First-principles data

PbZnSe2 (P4/mmm, no. 123) by DFT (r2SCAN) → unit cell volume 183.2 Å³, number of formula units Z 2
MoSeTe (P63mc, no. 186) by r²SCAN+rVV10 → unit cell volume 138.3 Å³, number of atoms in the cell 6
Mg3Pd12Bi (P4/mmm) by DFT (r2SCAN) → unit cell volume 251.0 Å³, number of formula units Z 1
TiMoN2 (R-3m, no. 166) by DFT (r2SCAN) → unit cell volume (hexagonal axes) 116.9 Å³, number of formula units Z 3
Ga2AlBP4 (Amm2) by MS1 → unit cell volume (Z = 2) 290.4 Å³
Ta3VSe10 (Pm) by HSE06+D3 → unit cell volume 452.2 Å³, number of atoms in the cell 14, volume per atom 32.30 Å³
enargite-type Cu3PS4 by DFT (PBEsol) → unit cell volume 267.6 Å³, number of atoms in the cell 16
V5W3 (Cmmm, no. 65) by hybrid DFT (HSE06) → unit cell volume 225.8 Å³, number of atoms in the cell 16
Pb8Sn7IrTe16 (Cm, no. 8) by r²SCAN+rVV10 → unit cell volume 2067 Å³, number of formula units Z 2
Ni2CoGe (P4/mmm) by DFT (r2SCAN) → unit cell volume (4 atoms) 45.08 Å³
InB4Sb5 (Imm2, no. 44) by hybrid DFT (HSE06) → unit cell volume 410.8 Å³, number of atoms in the cell 20
Na (P63/mmc) by DFT (PBEsol) (remark: doubtful) → unit cell volume (2 atoms) 72.70 Å³
FeHf4I4 (Ibam, no. 72) by r²SCAN+rVV10 → unit cell volume (Z = 4) 1071 Å³, volume per atom 29.76 Å³
CoPdSi2 (P21, no. 4) by MACE-MPA-0 (machine-learned potential) → unit cell volume 98.81 Å³, number of atoms in the cell 8, volume per atom 12.35 Å³
Ca3Ga2Si3O12 garnet by DFT (r2SCAN) → unit cell volume (160 atoms) 1720 Å³
SiTeO5 (C2/c) by DFT (r2SCAN) → unit cell volume 348.0 Å³, number of formula units Z 4
YAlI (P-3m1, no. 164) by r²SCAN+D3(BJ) → unit cell volume (Z = 2) 178.9 Å³
alpha-SnSe (Pnma, no. 62) by r²SCAN+rVV10 → unit cell volume (8 atoms) 219.0 Å³
Y2PdTe (R-3m, no. 166) by r²SCAN+SOC → unit cell volume (hexagonal axes) 325.5 Å³, number of atoms in the cell 12
NiNb2O6 (Cmmm, no. 65) by hybrid DFT (HSE06) (remark: not the ground state) → unit cell volume 405.7 Å³, number of formula units Z 4
NaLu2TaO6 (R3, no. 146) by r²SCAN+rVV10 → unit cell volume (hexagonal axes) 384.6 Å³, number of atoms in the cell 30, volume per atom 12.82 Å³
MnMoBO4 (Pnma, no. 62) by r²SCAN+U → unit cell volume 289.0 Å³, number of formula units Z 4
Ge5Te6 (C2/m, no. 12) by PET-OMAD-S (machine-learned potential) → unit cell volume 578.4 Å³, number of atoms in the cell 22
HgZnSeTe (P3m1) by PET-OMat-S (machine-learned potential) → unit cell volume (12 atoms) 361.3 Å³
Ca2CdP2 (Cmc21) by DFT (r2SCAN) → unit cell volume (Z = 4) 475.0 Å³
Nb2MoSe4Te2 (P3m1) by rev-vdW-DF2 → unit cell volume (9 atoms) 214.0 Å³, volume per atom 23.78 Å³
Hf3TiMo2C4N2 (C2, no. 5) by hybrid DFT (HSE06) → unit cell volume (24 atoms) 265.6 Å³
Sc2Rh4CuPtB2 (I4/mmm, no. 139) by r²SCAN+SOC → unit cell volume 274.5 Å³, number of formula units Z 2, volume per atom 13.73 Å³
MgYScHfO6 (R3, no. 146) by DFT (r2SCAN) → unit cell volume (hexagonal axes, 30 atoms) 364.3 Å³, volume per atom 12.14 Å³
Li3SO4F (P-43m, no. 215) by HSE03+SOC → unit cell volume (9 atoms) 91.58 Å³, volume per atom 10.18 Å³
MgGeTeO6 (P312) by DFT (r2SCAN) → unit cell volume 97.29 Å³, number of formula units Z 1, volume per atom 10.81 Å³
NbZr2Te3SSe2 (Cm, no. 8) by r²SCAN+D3(BJ) → unit cell volume 478.8 Å³, number of formula units Z 2